formula  space group  functional  unit cell volume [Å³]  number of formula units Z
La2MnAl8  P4/mmm, no. 123  PBE  224.2  1